Compound & Space group & Method & Ce³⁺ Stokes shift [eV] \\
\hline
LaLuB$_2$O$_6$ & P2$_1$/c & r2SCAN+U ΔSCF & 0.35 \\